CsNaZnGeP4 (I-4, #82) by r2SCAN+rVV10 -> unit-cell volume 415.2 Å³, number of atoms in the cell 16
InVCSn (P3m1, #156) by MACE-MPA-0 (machine-learned potential) -> conventional cell volume 78.89 Å³, number of atoms in the cell 4
Y2V2CSi2 (C2/m, #12) by GGA-PBEsol -> volume of the unit cell 230.1 Å³, number of formula units Z 2
LuAuSSe (I4_1md, #109) by PET-MAD-S 1.6 (machine-learned potential) -> unit cell volume 359.0 Å³, number of formula units Z 4
RbBiCo2O5 (Cmc21) by r2SCAN+rVV10 -> unit cell volume 528.8 Å³, number of formula units Z 4
AlTi9N12 (C2/m, #12) by r²SCAN -> cell volume V 439.1 Å³, number of atoms in the cell 44
Co13Zn2GeN3 (C2/m, #12) by r²SCAN -> unit cell volume 393.7 Å³, number of atoms in the cell 38
AlB2-type YB2 (P6/mmm) by PET-OMATPES (a learned potential that was trained on r2SCAN), at its own relaxed structure and not DFT's -> volume of the unit cell (Z = 1) 36.45 Å³